First-principles data

When bismuth selenochloride (space group P21/m, monoclinic) is calculated with rev-vdW-DF2, the unit cell volume (Z = 2) is 179.2 Å³.
We ran r2SCAN+D3(BJ) on InAl4P3As2 (space group I-4m2, tetragonal) and found that its unit cell volume is 441.7 Å³, its number of formula units Z is 2 and its volume per atom is 22.08 Å³.
When MgCr2F12 (space group P-1, triclinic) is calculated with r2SCAN+U+rVV10, the unit cell volume is 176.1 Å³ and the number of formula units Z is 1.
When ordered Mg0.5Zn0.5Ge0.5Si0.5O3 (space group R3, rhombohedral) is calculated with rigid-ion Morse (force field), the unit cell volume (hexagonal axes, 30 atoms) is 284.3 Å³.
We ran PBE+D3(BJ) on AsPI6 (space group R3) (remark: doubtful) and found that its unit cell volume (hexagonal axes, 24 atoms) is 845.3 Å³.
When PdBi (space group P63/mmc, hexagonal) is calculated with CHGNet 0.3.0 (machine-learned potential), the unit cell volume is 92.87 Å³ and the number of formula units Z is 2.
We ran DFT-PBEsol on Al6N5P (space group Cm, monoclinic) and found that its unit cell volume (24 atoms) is 282.2 Å³.
We ran DFT (r2SCAN) on LaScRuO6 (space group P312, trigonal) and found that its unit cell volume (9 atoms) is 123.7 Å³.
We ran DFT (r2SCAN) on PrPt3B (space group P4mm, tetragonal) and found that its unit cell volume (5 atoms) is 82.80 Å³.
We ran r2SCAN+rVV10 on AgSnSbSe3 (space group P3m1) and found that its unit cell volume is 148.1 Å³, its number of formula units Z is 1 and its volume per atom is 24.68 Å³.
When MgPdZn2 (space group I4/mmm, tetragonal) is calculated with DFT (LDA), the unit cell volume is 111.7 Å³ and the number of formula units Z is 2.
When Zr6VCrMn8 (space group I4/mmm, tetragonal) is calculated with PET-OMat-S (machine-learned potential), the unit cell volume is 487.9 Å³, the number of formula units Z is 2 and the volume per atom is 15.25 Å³.